DFT results

1. MnScGaS4 (Pnma): r2SCAN occupation n_3p per S atom 4.8, centre of gravity of the occupied S 3p states with respect to the top of the valence band -3.10 eV
2. KCuCrF6 (Pnma): r2SCAN+U occupation n_2p per F atom 5.7, centre of gravity of the occupied F 2p states with respect to the top of the valence band -3.76 eV